DFT results

Calculations on N vacancy in CuC2N3 [Cmcm] (site 4c at 0 0.28 0.25) with HSE06 yield a transition level above valence band (+1/0) of 1.78 eV, a transition level below conduction band (+1/0) of 1.62 eV, a transition level above valence band (0/-1) of 2.60 eV and a transition level below conduction band (0/-1) of 0.80 eV.
With HSE06, we obtain for Pt on W's site in 2H-WSe2 [P63/mmc] a transition level above valence band (+1/0) of 0.22 eV, a transition level below conduction band (+1/0) of 1.31 eV, a transition level above valence band (0/-1) of 0.83 eV, a transition level below conduction band (0/-1) of 0.69 eV, a transition level above valence band (-1/-2) of 1.50 eV and a transition level below conduction band (-1/-2) of 0.02 eV.
With r2SCAN+rVV10 with HSE06 band edges, we obtain for Al_Be in BeHg₂Te₃ [Cmc2₁] a transition level above valence band (+1/0) of 1.21 eV and a transition level below conduction band (+1/0) of 0.01 eV.
Calculations on the Y_Zr-W_Hf associate in hafnium zirconate (HfZrO₄) [Pc] (ordered alloy) with HSE06 yield a transition level above valence band (+1/0) of 3.18 eV, a transition level below conduction band (+1/0) of 2.40 eV, a transition level above valence band (0/-1) of 3.69 eV, a transition level below conduction band (0/-1) of 1.89 eV, a transition level above valence band (-1/-2) of 4.96 eV and a transition level below conduction band (-1/-2) of 0.63 eV.
With r2SCAN with HSE06 band edges, we obtain for interstitial H in TiO2(B) [C2/m] (remark: further charges may be stable) a transition level above valence band (+1/0) of 4.00 eV and a transition level below conduction band (+1/0) of 0.38 eV.
With PBE0, we obtain for the O_N-Al_Si associate in disilicon dinitride oxide (Si₂N₂O) [Cmc2₁] a transition level above valence band (+1/0) of 0.43 eV.
Calculations on V_Mg in Zn₃MgS₄ [I4̄2m] with HSE06 (remark: further charges may be stable) yield a transition level above valence band (+4/+2) of 0.03 eV, a transition level below conduction band (+4/+2) of 3.59 eV, a transition level above valence band (+2/0) of 0.88 eV, a transition level below conduction band (+2/0) of 2.73 eV, a transition level above valence band (0/-2) of 1.29 eV and a transition level below conduction band (0/-2) of 2.32 eV.
Calculations on Hᵢ in In₄CdAs₄S [R3m] with r2SCAN+rVV10 with HSE06 band edges yield a transition level above valence band (+1/0) of 0.47 eV and a transition level below conduction band (+1/0) of 0.00 eV.
With r2SCAN with HSE06 band edges, we obtain for Oᵢ in polar orthorhombic hafnium(IV) oxide [Pca2₁] a transition level above valence band (+2/+1) of 0.73 eV, a transition level below conduction band (+2/+1) of 5.35 eV, a transition level above valence band (+1/0) of 0.78 eV, a transition level below conduction band (+1/0) of 5.31 eV, a transition level above valence band (0/-2) of 2.21 eV and a transition level below conduction band (0/-2) of 3.88 eV.
With DD-RSH-CAM, we obtain for N on Se's site in CuZn2AlSe4 [I-42m] (remark: further charges may be stable) a transition level above valence band (0/-1) of 1.46 eV and a transition level below conduction band (0/-1) of 1.53 eV.
With DD-RSH-CAM, we obtain for Ba_Sr in celestine (strontium sulphate) a transition level above valence band (0/-2) of 8.47 eV and a transition level below conduction band (0/-2) of 2.21 eV.
Calculations on V_Si in orthorhombic beryllium silicon nitride [Pna2₁] with r2SCAN with HSE06 band edges yield a transition level above valence band (-3/-4) of 4.56 eV and a transition level below conduction band (-3/-4) of 1.95 eV.
Calculations on Oᵢ in a-Hf₁₈.₁₈Si₁₈.₁₈N₁₈.₁₈O₄₅.₄₅ (at.%) (site-to-site average) with HSE06 (remark: this method failed its lab check in oxides; a learned potential made the glass) yield a transition level above valence band (0/-2) of 1.64 eV and a transition level below conduction band (0/-2) of 2.75 eV.
Calculations on Alᵢ in a-Zr₃₃.₃₃O₆₆.₆₇ (at.%) (site-to-site average) with HSE06 (remark: this method failed its lab check; a learned potential made the glass; the carrier often lies away from the defect) yield a transition level above valence band (+3/+2) of 4.32 eV and a transition level below conduction band (+3/+2) of 0.89 eV.
With r2SCAN with HSE06 band edges, we obtain for N_O in Nb₃TiO₆ [R3̄] (Wyck. 18f, x/a = 0.03, y/b = 0.21, z/c = 0.67) a transition level above valence band (0/-1) of 0.11 eV and a transition level below conduction band (0/-1) of 1.25 eV.
With r2SCAN with HSE06 band edges, we obtain for Au_Sc in ScAu₃O₆ [P1̄] a transition level above valence band (0/-1) of 1.56 eV, a transition level below conduction band (0/-1) of 0.98 eV, a transition level above valence band (-1/-2) of 1.88 eV and a transition level below conduction band (-1/-2) of 0.66 eV.
Calculations on Pr_Ba in BaSi₇N₁₀ [Pc] with HSE06 (remark: 4f levels left out) yield a transition level above valence band (-2/-3) of 4.69 eV and a transition level below conduction band (-2/-3) of 0.58 eV.
With HSE06, we obtain for the Siᵢ-Zn_Si associate in elemental silicon (Si) (remark: Zn_Si–Si_i(+2) has rearranged away from the named sites; Zn_Si–Si_i(+1) has rearranged away from the named sites) a transition level above valence band (+2/+1) of 0.32 eV and a transition level below conduction band (+2/+1) of 0.82 eV.
Calculations on V_Ag in GaZn₂AgSe₄ [I4̄2m] with r2SCAN with HSE06 band edges yield a transition level above valence band (0/-1) of 0.06 eV and a transition level below conduction band (0/-1) of 1.77 eV.
Calculations on the O_S-N_S associate in 2H-tungsten(IV) sulfide with HSE06 (remark: N_S–O_S(0) has its parts in two layers) yield a transition level above valence band (0/-1) of 0.10 eV and a transition level below conduction band (0/-1) of 1.40 eV.
Calculations on N on O's site in MgSn(BO3)2 [R-3] with DD-RSH-CAM (remark: further charges may be stable) yield a transition level above valence band (+3/+2) of 1.56 eV, a transition level below conduction band (+3/+2) of 6.30 eV, a transition level above valence band (+2/+1) of 2.49 eV, a transition level below conduction band (+2/+1) of 5.36 eV, a transition level above valence band (+1/0) of 2.90 eV and a transition level below conduction band (+1/0) of 4.95 eV.
With HSE06, we obtain for Sc_Nb in a-Nb₂₈.₅₇O₇₁.₄₃ (at.%) (site-to-site average) (remark: this method failed its lab check; a learned potential made the glass) a transition level above valence band (0/-1) of 2.42 eV, a transition level below conduction band (0/-1) of 1.89 eV, a transition level above valence band (-1/-2) of 1.14 eV, a transition level below conduction band (-1/-2) of 3.17 eV, a transition level above valence band (0/-2) of 1.78 eV and a transition level below conduction band (0/-2) of 2.53 eV.
With HSE06, we obtain for a vanadium antisite on the Ca site in calcium metavanadate (CaV₂O₆) [C2/m] a transition level above valence band (0/-1) of 3.71 eV and a transition level below conduction band (0/-1) of 0.80 eV.
With r2SCAN+rVV10 with HSE06 band edges, we obtain for Oᵢ in germanous oxide (GeO) [Pca2₁] (remark: further charges may be stable) a transition level above valence band (0/-2) of 1.34 eV and a transition level below conduction band (0/-2) of 1.38 eV.
Calculations on the B_Ga-Al_Ga associate in gallium mononitride (GaN) with r2SCAN yield a transition level above valence band (+1/0) of -0.35 eV.
With HSE06, we obtain for C_O in MoIn₆O₁₂ [R3̄] (Wyck. 18f, x/a = 0.02, y/b = 0.18, z/c = 0.88) a transition level above valence band (+4/+3) of 3.06 eV and a transition level below conduction band (+4/+3) of 0.61 eV.
Calculations on V_Ga in BiGaPt₂Zr₂ [I4̄2d] with DD-RSH-CAM (remark: further charges may be stable) yield a transition level above valence band (-2/-3) of 0.86 eV and a transition level below conduction band (-2/-3) of 0.19 eV.
Calculations on Pt vacancy in PtTeSe4 [C2/m] with r2SCAN+rVV10 with HSE06 band edges (remark: further charges may be stable) yield a transition level above valence band (0/-4) of 0.33 eV and a transition level below conduction band (0/-4) of 0.10 eV.
Calculations on Ga on As's site next to Si on As's site in zinc-blende GaAs [F-43m] with HSE06 yield a transition level above valence band (-2/-3) of 1.15 eV and a transition level below conduction band (-2/-3) of 0.20 eV.
With HSE06, we obtain for the V_Si-P_Si associate in 4H-carborundum [P6₃mc] (remark: P_Si–v_Si(+1) can rearrange into a lower defect; P_Si–v_Si can rearrange into a lower defect) a transition level above valence band (+1/0) of 0.82 eV and a transition level below conduction band (+1/0) of 2.32 eV.
Calculations on Sn_In in InAsS₃ [Pnma] with r2SCAN+rVV10 with HSE06 band edges yield a transition level above valence band (+1/0) of 1.64 eV and a transition level below conduction band (+1/0) of 0.02 eV.
Calculations on V_In in indium tellurate (In₂TeO₆) [P321] (Wyckoff position 3f (0.71, 0, 0.5)) with r2SCAN with HSE06 band edges yield a transition level above valence band (-2/-3) of 2.42 eV and a transition level below conduction band (-2/-3) of 0.67 eV.